First-principles data

## Br6GeSbTl (space group P312, #149), neutral Cu interstitial (Cu_i), supercell of 27 atoms
r2SCAN results
displacement d_max of the most displaced host atom: 0.452 Å

## ZrCuAl (space group P-6m2), neutral B interstitial, 36-atom cell
r2SCAN results
displacement d_max of the most displaced host atom: 0.207 Å

## Ga2HgS2Se2 (space group C2, #5), neutral Li interstitial (Li_i), supercell of 35 atoms
r2SCAN results
displacement d_max of the most displaced host atom: 0.181 Å

## AlPt9Ta2 (space group P4/mmm, #123), neutral C interstitial (C_i), supercell of 24 atoms
r2SCAN results
displacement d_max of the most displaced host atom: 0.111 Å

## Ba2O6SnTi (space group Amm2, #38), neutral Ba interstitial (Ba_i), supercell of 30 atoms
r2SCAN results
displacement d_max of the most displaced host atom: 0.837 Å